Calculated properties

We ran r²SCAN with HSE06 band edges on Zr on the Pr site in orthorhombic perovskite praseodymium indate (growth conditions most conducive to defect formation) and found that its formation energy at the VBM for charge state +1 is -1.48 eV, its formation energy at the VBM for charge state 0 is 2.71 eV and its formation energy at the VBM for charge state -1 is 7.06 eV.
We ran DFT-r2SCAN on Sr6ScGa(BO3)6 (space group No. 148) and found that its E_f is -3.04 eV atom⁻¹.
We ran r²SCAN+rVV10 on Cs4K2BiAs (space group No. 187) and found that its energy above the ground-state hull is 17 meV atom⁻¹, its cohesion energy is 1.82 eV atom⁻¹, its density ρ is 3.92 g/cm³ and its DFT+SOC formation energy is -0.494 eV atom⁻¹.
We ran r²SCAN with HSE06 band edges on a Sc vacancy in scandium(III) sulfide (space group No. 12) (2d position, fractional coordinates 0, 0.5, 0.5) and found that its (+1/-1) transition level above the valence band is 0.68 eV, its (+1/-1) transition level below the conduction band is 1.24 eV, its (-1/-3) transition level above the valence band is 0.70 eV and its (-1/-3) transition level below the conduction band is 1.21 eV.
When Mg3CrH8 (space group P212121) is calculated with DFT-r2SCAN, the average Bader charge of Mg is 1.67 e, the average Bader charge of Cr is 0.59 e and the average Bader charge of H is -0.70 e.
We ran r²SCAN+U on Ag7MnF12 (space group No. 2) and found that its degree of transport spin polarisation is 99 %.
When ThBeAs2 (space group P21/c) is calculated with DFT-HSE06, the computed band gap Eg is 0.25 eV.
We ran DFT-r2SCAN on Ba3EuPa2O9 (space group C2) and found that its μ0M is 0.31 T.
When 2L-Sb2Te3 is calculated with r²SCAN+rVV10, the interfacial normal stiffness is 35.1 GPa/nm, the interlayer sliding stiffness is 17.4 GPa/nm and the interlayer gap d_gap (nucleus to nucleus) is 2.992 Å.
We ran DFT-r2SCAN on ZrAuGaAl (space group Pmmm) and found that its Zr-site Vzz is -1.36 ×10²¹ V/m², its EFG asymmetry parameter η at the Zr site is 0.54, its size of the Zr NMR quadrupolar coupling CQ is 5.78 MHz, its highest Zr NQR frequency is 1.65 MHz, its Ga-site Vzz is 9.54 ×10²¹ V/m² and its EFG asymmetry parameter η at the Ga site is 0.19.
We ran DFT-r2SCAN on barium orthogermanate (space group No. 139) and found that its computed band gap Eg is 3.07 eV.
We ran r²SCAN+rVV10 shifted to the HSE06 gap on YGaPo2 (space group No. 166) and found that its computed onset energy in excess of the band gap Eg is 1.33 eV, its absorption threshold for vertical transitions at α = 10 μm⁻¹ is 2.14 eV, its absorption coefficient at 589 nm from direct transitions is 8.8 per μm and its photovoltaic efficiency limit of a 0.5 μm film from direct optical transitions is 2.3 %.
We ran GW (G0W0@r²SCAN) on La8Ti7IrNb7WO48 (space group No. 1) (start: r²SCAN) and found that its computed band gap Eg is 2.36 eV.
We ran DFT-r2SCAN on the (001) surface of SrPt2Al2 (space group No. 139) (Sr-terminated, with Pt beneath) and found that its work function Φ is 2.12 eV.
We ran DFT-r2SCAN on Y2Cu2Zn (space group No. 127) and found that its ε″ (interband, 0.5 eV) is 72, its ε″ (interband, 0.75 eV) is 46, its ε″ (interband, 1 eV) is 30, its ε″ (interband, 1.25 eV) is 23, its ε″ (interband, 1.5 eV) is 18 and its ε″ (interband, 2 eV) is 10.
We ran DFT-HSE06 on Ti on Al's site in YAG (Y3Al5O12) (space group Ia-3d) (site 16a at 0 0 0) and found that its (+1/0) donor level above the valence band is 4.10 eV, its (+1/0) donor level below the conduction band is 2.21 eV, its (0/-1) acceptor level above the valence band is 6.07 eV and its (0/-1) acceptor level below the conduction band is 0.24 eV.
We ran r²SCAN with HSE06 band edges on YRh5 on CdSe(000-1) (remark: this method failed its lab check) and found that its hole Schottky barrier is 1.32 eV.
We ran r²SCAN+rVV10 on Al2P2Se6 (space group No. 146) and found that its computed smallest direct band-gap energy Eg,dir is 1.28 eV.
We ran DFT-r2SCAN on SrAg6Au6 (space group No. 71) and found that its Sr-site Vzz is 1.12 ×10²¹ V/m², its EFG asymmetry parameter η at the Sr site is 0.30, its size of the Sr NMR quadrupolar coupling CQ is 8.27 MHz and its highest Sr NQR frequency is 1.37 MHz.
We ran DFT-r2SCAN on FeCo (space group No. 65) and found that its unscreened Drude plasma energy is 7.07 eV, its lowest-energy plasmon is 6.91 eV, its negative of the ratio of the real to the imaginary part of the permittivity at 633 nm is 0.06, its solar energy absorption of an opaque layer is 36 %, its daylight transmittance of a 10 nm film is 25 % and its spectral width of the indefinite-permittivity range is 0.00 eV.
When C34H30N4S2 (space group P-1) (at 4 GPa) is calculated with r²SCAN+D3(BJ), the computed band gap Eg is 0.00 eV.
When Cd2Sn2SbP3 (space group No. 5) is calculated with r²SCAN+SOC (remark: The undoped crystal's own electrons and holes change the coefficient by 10 μV/K or more up to 10¹⁸ per cm³ at 600 K and up to 10¹⁹ at 900 K, and the second set's often at heavier doping and lower temperature too. Those values, of which some even have their sign reversed, hang on the gap, and on giving electrons and holes the same relaxation time. r2SCAN usually makes a gap too narrow. HSE06 gives these bands a gap of 0.79 eV), the undoped Seebeck coefficient at 300 K in the density-of-states scattering model is -735 μV/K, the undoped Seebeck coefficient at 600 K in the density-of-states scattering model is -354 μV/K and the undoped Seebeck coefficient at 900 K in the density-of-states scattering model is -224 μV/K.
When AgGaTeS (space group No. 9) is calculated with r²SCAN+rVV10, the K0 is 58 GPa.
Measurements on SrCO3 (aragonite type, Pnma) find a refractive index of 1.62 (average over the principal directions). When strontium carbonate (space group No. 44) is calculated with DFT-PBEsol, the lowest optical-branch frequency at the BZ center (negative for an imaginary mode) is 101.4 cm⁻¹, the average high-frequency dielectric constant is 2.761 and the long-wavelength refractive index n∞ averaged over polarisation directions is 1.662.